Simulation summary

compound	symmetry	theory	result
HgIrBr6	C2/m	r²SCAN+rVV10	states at the Fermi level per eV per atom of its element (Hg 5d) 0.010; states at the Fermi level per eV per atom of its element (Ir 5d) 1.11; states at the Fermi level per eV per atom of its element (Br 4p) 0.25
Sr$_2$MgAl	P4/mmm	DFT-r2SCAN	states at the Fermi level per eV per atom of its element (Sr 4d) 0.68; states at the Fermi level per eV per atom of its element (Al 3p) 0.82
Fe7Ge	I4/mmm	DFT-r2SCAN	states at the Fermi level per eV per atom of its element (Fe 3d) 0.44; states at the Fermi level per eV per atom of its element (Ge 4s) 0.042; states at the Fermi level per eV per atom of its element (Ge 4p) 0.24
Ba$_6$Ag$_5$Bi	Immm	DFT-r2SCAN	states at the Fermi level per eV per atom of its element (Ba 5d) 1.02; states at the Fermi level per eV per atom of its element (Ag 4d) 0.028; states at the Fermi level per eV per atom of its element (Bi 6s) 0.023; states at the Fermi level per eV per atom of its element (Bi 6p) 0.28